Calculated properties

Crystal  Symmetry  Method  Result
CuAlSiSe4  I-4  r2SCAN+rVV10  volume of the conventional unit cell (14 atoms) 319.3 Å³
MgZnO2  P3m1  PET-MAD-S 1.6 (machine-learned potential)  conventional cell volume 47.15 Å³; number of formula units Z 1
VF4  P21/c  r2SCAN+U  cell volume 127.7 Å³; number of atoms in the cell 10
LaCuAl3  Fmm2  HSE06 hybrid DFT  volume of the conventional unit cell 393.6 Å³; number of formula units Z 4